Calculations on N4 Ta1 Ti1 Zr2 [Pmm2, no. 25] with r2SCAN yield a density of states within about 0.2 eV of the Fermi level of 0.362 states/eV per atom.
Calculations on δ-Pd2Al3 [P-3m1, no. 164] with HSE12 yield a density of states within about 0.2 eV of the Fermi level of 0.182 states/eV per atom.
With LDA, we obtain for Co3 Fe3 Pt2 [Pmm2, no. 25] a density of states within about 0.2 eV of the Fermi level of 1.097 states/eV per atom, a spin polarisation near the Fermi level of -50.80 % and a largest spin moment on one atom of 2.638 μB.
With HSE06, we obtain for Al2 Ga3 N4 Sb1 [R3m, no. 160] (remark: doubtful) a density of states within about 0.2 eV of the Fermi level of 0.086 states/eV per atom.
Calculations on Ni1 Pd1 V4 [Cmmm, no. 65] (biaxially strained by -3% in the (001) plane) with PBEsol yield a density of states within about 0.2 eV of the Fermi level of 1.019 states/eV per atom, an energy relative to the unstrained cell of 10.20 meV/atom and a mean in-plane stress, positive in tension of -3.698 GPa.
Calculations on Sr2AgAuCo2Si4 [C222] with PBEsol yield a density of states within about 0.2 eV of the Fermi level of 0.657 states/eV per atom, a spin polarisation near the Fermi level of -22.31 %, a shear modulus (Hill average) of 55.40 GPa, a Young's modulus (Hill average) of 140.1 GPa, a largest spin moment on one atom of 0.995 μB and a Poisson's ratio (Hill average) of 0.264.
Calculations on Cu1 Ni1 Ru1 Ta1 [Pmmm, no. 47] with LDA (VWN) yield a density of states within about 0.2 eV of the Fermi level of 0.231 states/eV per atom.
Calculations on Co1 Ir1 Nb1 Ru1 [Pmmm, no. 47] with HISS yield a density of states within about 0.2 eV of the Fermi level of 0.409 states/eV per atom, a mean Fermi velocity of 6.566 10⁵ m/s, a shear modulus (Hill average) of 188.3 GPa, a Young's modulus (Hill average) of 472.1 GPa, a Poisson's ratio (Hill average) of 0.254 and a longitudinal speed of sound in a polycrystal of 6.434 km/s.
Calculations on the (010) surface plane of Ag2 Ga1 In1 Sr1 [Imm2, no. 44] (6.7 Å thick film) with vdW-DF-C09 yield a density of states within about 0.2 eV of the Fermi level of 0.489 states/eV per atom.
Calculations on a (001) film of Au1 Bi1 (about 12 Å thick, with copper in place of the outermost gold) with HSE12s+SOC yield a density of states within about 0.2 eV of the Fermi level of 0.357 states/eV per atom.
Calculations on the (11-20) surface plane of Ba2 Cu1 Pt1 [R3m, no. 160] (8.9 Å thick film) with PBEsol yield a density of states within about 0.2 eV of the Fermi level of 0.821 states/eV per atom.
With r²SCAN+rVV10, we obtain for L12-ordered CoPt3 a density of states within about 0.2 eV of the Fermi level of 0.744 states/eV per atom, a mean Fermi velocity of 4.174 10⁵ m/s, a spin polarisation near the Fermi level of -15.36 % and a largest spin moment on one atom of 2.246 μB. In experiments on CoPt3 (Pm-3m), the ordered moment is 1.64 μB (Cu3Au type, for Co, atomically ordered).
With WC, we obtain for Ag4 Al1 [Immm, no. 71] a density of states within about 0.2 eV of the Fermi level of 0.250 states/eV per atom.
Calculations on the (110) surface plane of Te4 Ti5 [I4/m, no. 87] (14.3 Å thick film) with HSE06 yield a density of states within about 0.2 eV of the Fermi level of 0.555 states/eV per atom.
Calculations on a (001) film of Sr2Pd (about 10 Å thick) with PBEsol yield a density of states within about 0.2 eV of the Fermi level of 0.615 states/eV per atom.
Calculations on Ir1 Pt2 Si4 [C2/m, no. 12] (at the lattice parameters of IrPt2Ge4) with vdW-DF-C09 yield a density of states within about 0.2 eV of the Fermi level of 0.267 states/eV per atom.
Calculations on C5 Nb1 Si3 Ti1 [P3m1, no. 156] (-1% [0001] uniaxial strain) with r2SCAN yield a density of states within about 0.2 eV of the Fermi level of 0.301 states/eV per atom, an energy relative to the unstrained cell of 1.361 meV/atom and a uniaxial stress, positive in tension of -3.417 GPa.
Calculations on LuCoIrGe2 [I-4m2] (-0.75% biaxial strain in the (001) plane) with HSE06 yield a density of states within about 0.2 eV of the Fermi level of 0.223 states/eV per atom, an energy relative to the unstrained cell of 1.652 meV/atom and a mean in-plane stress, positive in tension of -2.159 GPa.
With HSE12s+SOC, we obtain for the (100) surface plane of In1 Ir2 Zr1 [I4/mmm, no. 139] (4.3 Å thick film) (remark: doubtful) a density of states within about 0.2 eV of the Fermi level of 0.522 states/eV per atom.
Calculations on Ga2 Ir3 Nb1 [P4/mmm, no. 123] (at 5 GPa) with optB88-vdW yield a density of states within about 0.2 eV of the Fermi level of 0.302 states/eV per atom.
Calculations on Hf1 Pt1 Zr1 [P4/nmm, no. 129] with MS2 yield a density of states within about 0.2 eV of the Fermi level of 0.528 states/eV per atom.
With WC, we obtain for Al2 Y1 Zn3 [P6/mmm, no. 191] a density of states within about 0.2 eV of the Fermi level of 0.508 states/eV per atom.
With OFR2, we obtain for Ta2 W3 [R-3m, no. 166] a density of states within about 0.2 eV of the Fermi level of 0.525 states/eV per atom.
Calculations on MgLaNi2P2 [P-3m1] (-1.5% biaxial strain in the (11-20) plane, other dimensions held) with MS0 yield a density of states within about 0.2 eV of the Fermi level of 0.416 states/eV per atom, an energy relative to the unstrained cell of 6.975 meV/atom and a mean in-plane stress, positive in tension of -4.721 GPa.